| Compound | Space group | System | Method | Result |
|---|---|---|---|---|
| Li$_{7}$Ir$_{2}$Pb | Cmmm | - | r²SCAN | theoretical density 6.65 g/cc; ΔE vs. competing phases 98 meV/atom; atomization energy per atom 3.04 eV per atom; electronic density of states at the Fermi level N(E$_{F}$) 0.29 per eV per atom |
| Ti$_{4}$TaP$_{5}$ | R$\bar{3}$m | - | r²SCAN | bulk modulus 151 GPa |
| thorium oxide telluride | P4/nmm | no spin | r2SCAN+rVV10 | modulus of elasticity in shear 54.5 GPa; Young's modulus 135 GPa |
| AuAlSe$_{2}$ | P4$_{2}$/m | - | HSEsol | calculated band gap 3.52 eV |
| rock-salt BaTe | Fm-3m | +0.75% uniaxial strain along [001] | PBEsol | min. optical phonon freq. at Γ (imag. as negative) 89.61 cm^-1; direction-averaged lattice contribution to the thermal conductivity at 300 K 7.511 W/m-K; κ$_{ph}$(300 K) perpendicular to the c axis 7.840 W/m-K; κ$_{ph}$ ∥ c at 300 K 6.852 W/m-K; average κ$_{L}$ at 300 K (isotopically pure) 7.714 W/m-K |
| CaBr$_{2}$O$_{4}$ | Fddd | - | r²SCAN | net magnetization 0.00 μB per atom |
| SrMgMn$_{2}$O$_{6}$ | Pmn2$_{1}$ | - | r2SCAN+U | net magnetization 0.00 μB per atom |
| Sb$_{2}$O$_{3}$(OH) | P1 | - | r²SCAN | V/N 13.8 Å^3/atom |